Simulation summary

corundum (Al2O3), C_O-Zr_Al complex by DFT (r2SCAN) → triple donor level (3+/2+) above Ev 1.48 eV, double donor level (2+/+) above Ev 1.75 eV, donor level (+/0) above Ev 1.99 eV, acceptor ionization energy (0/-) 3.84 eV
Gd(SO4)Cl (P21/c), 300 K by DFT (r2SCAN) → cubic force at classical thermal amplitudes (% of harmonic) 13
Zn3SnSb3 (R-3) by r2SCAN+rVV10 → antimony electric field gradient (Vzz) 4.91 ×10²¹ V/m², quadrupole asymmetry parameter for antimony 0.73, unsigned quadrupole coupling constant (QCC) of Sb 64.4 MHz, position of the highest-frequency peak in the antimony NQR spectrum 17.8 MHz
Ba2As2S5(210) surface (Pca21), outermost layer a half layer of As2S10, subsurface AsS, from the bulk band edges by r2SCAN+rVV10 → surface electron affinity χ 3.63 eV
Y8NTe4Se3 (R-3m) by r2SCAN+rVV10 → resistivity × MFP, worst axis 95.6 ×10⁻¹⁶ Ω m²
amorphous Si0.6Al0.4O0.72N0.72 on GaAs by dielectric-dependent PBE0 (remark: a learned potential made the glass; this method failed its lab check) → computed insulator bandgap Eg 5.836 eV
Sb2S3(100) [Pnma]/Sb2Te3(0001) [R-3m] interface by r2SCAN+rVV10 with HSE06 band edges → VBO (film relative to the substrate) -0.892 eV, CBO (film relative to the substrate) 0.681 eV
Ti5Rh6Ge (P2/m) by DFT (r2SCAN) → C11 331 GPa, C12 141 GPa, C13 160 GPa, C22 338 GPa, C23 132 GPa, C33 337 GPa